First-principles data

Calculations on BeSi4O9 [#2] (face: (0 0 1), atoms: as cut) with a search for surface states (r2SCAN) yield a computed total extent of surface states into the band gap of 2.91 eV, a computed in-gap extent of occupied surface states above the bulk VBM of 0.00 eV and a computed band gap narrowing due to unoccupied surface states of 2.91 eV.